Calculated properties

SG4 gives Mo₃V in Fm3̄m (at 5 GPa) an optical reflectance for 589 nm light of 61.28 %, a real part of the complex refractive index at 589 nm of 3.958, an absorption index k at 589 nm of 4.038, a real part of the complex refractive index at 193 nm of 0.806 and an absorption index k at 193 nm of 3.185.